{"formula": "Sn16Zn15OsAs24N8", "sg": "P1", "xc": "DFT (r2SCAN)", "volume of the conventional unit cell [Å³]": 1386, "number of atoms in the cell": 64, "volume per atom [Å³]": 21.66}
{"formula": "Zr2PdSi2", "sg": "P4/mbm", "xc": "DFT (r2SCAN)", "cell volume [Å³]": 169.5, "number of formula units Z": 2}
{"formula": "ilmenite potassium metaantimonate", "xc": "r2SCAN+rVV10", "unit cell volume (hexagonal axes, Z = 6) [Å³]": 455.1}
{"formula": "GaInS3", "sg": "R3c", "xc": "PET-OMat-S+D3(BJ) (machine-learned potential)", "cell volume V (hexagonal axes) [Å³]": 602.2, "number of formula units Z": 6}
{"formula": "Sr2IrO3", "sg": "Immm", "xc": "SevenNet-0 (machine-learned potential)", "unit cell volume [Å³]": 186.9, "number of atoms in the cell": 12, "volume per atom [Å³]": 15.57}
{"formula": "GaNi2Mn", "sg": "P4/mmm", "xc": "DFT (r2SCAN)", "unit cell volume (4 atoms) [Å³]": 48.23}
{"formula": "NbTi2N3", "sg": "P-3m1", "xc": "DFT-PBE", "unit cell volume [Å³]": 59.93, "number of formula units Z": 1}
{"formula": "Li5Sc3", "sg": "Cmmm", "xc": "DFT-PBEsol", "volume of the conventional unit cell [Å³]": 330.9, "number of formula units Z": 2}